Crystal & Symmetry & Theory & Result \\
\hline
CuCo$_{2}$Zr$_{2}$ & Immm & DFT (r2SCAN) & unit cell volume 154.5 Å³; number of formula units Z 2; volume per atom 15.45 Å³ \\
In$_{2}$Pd$_{3}$Zr & P-3m1 & DFT (r2SCAN) & unit cell volume (12 atoms) 212.9 Å³; volume per atom 17.74 Å³ \\
HgAu$_{2}$SiTe$_{4}$ & I-42m & WC & unit cell volume (Z = 2) 500.9 Å³ \\
SnGeTi2O8 & Pmmm & AM05 & unit cell volume 129.6 Å³; number of formula units Z 1; volume per atom 10.80 Å³ \\
Sn$_{2}$Mg$_{2}$Li$_{4}$SeS$_{7}$ & P1 & DFT-PBEsol & unit cell volume (16 atoms) 361.1 Å³; volume per atom 22.57 Å³ \\
dititanium trioxide & Immm & r²SCAN+U & unit cell volume (Z = 2) 112.7 Å³; volume per atom 11.27 Å³ \\
RhVTe2 & P-3m1 & r²SCAN+rVV10 & unit cell volume (4 atoms) 83.28 Å³ \\
h-MgO & P63/mmc & SevenNet-0 (machine-learned potential) & unit cell volume 45.48 Å³; number of atoms in the cell 4 \\
AlMn$_{2}$O$_{6}$ & P4$_{2}$/mnm & DFT (r2SCAN) & unit cell volume 162.9 Å³; number of atoms in the cell 18 \\
ZnAu$_{3}$Mg$_{5}$ & P6$_{3}$/mcm & DFT (r2SCAN) & unit cell volume (18 atoms) 324.2 Å³ \\
LiAg$_{2}$Sb & P6$_{3}$/mmc & hybrid DFT (HSE06) & unit cell volume (8 atoms) 163.2 Å³ \\
NaAgSiF6 & P321 & DFT (r2SCAN) & unit cell volume 365.3 Å³; number of formula units Z 3; volume per atom 13.53 Å³ \\